{"formula": "monoclinic C7H5N", "sg": "No. 7", "xc": "r2SCAN+rVV10 shifted to the HSE06 gap", "refractive index in the long-wavelength limit": 1.84, "clamped-ion dielectric permittivity ε(∞)": 3.37, "589 nm refractive index": 1.90, "Δn (long-wavelength limit)": 0.423, "optical birefringence at 589 nm": 0.480, "Abbe number (νd)": 18}